{"formula": "LaMg3Co", "sg": "P21/m", "xc": "DFT (r2SCAN)", "field gradient Vzz (La) [×10²¹ V/m²]": 18.6, "field gradient's asymmetry (La)": 0.12, "quadrupole coupling size (La) [MHz]": 92.7, "highest NQR line (La) [MHz]": 19.8, "field gradient Vzz (Co) [×10²¹ V/m²]": 10.3, "field gradient's asymmetry (Co)": 0.32}
{"formula": "Sc₂CoRh", "sg": "P4/mmm", "xc": "r²SCAN + spin-orbit coupling", "spin magnetisation [T]": 0.05}